Simulation summary

| Compound | Symmetry | Method | Result |
|---|---|---|---|
| cubic Al3BN4 | P-43m, no. 215 | PBEsol+D3 | volume of the conventional unit cell (8 atoms) 73.59 Å³ |
| trigonal Ca3Zn3S4Te2 | P3m1, no. 156 | PET-OMat-S (machine-learned potential) | unit-cell volume (Z = 1) 341.1 Å³; volume per atom 28.43 Å³ |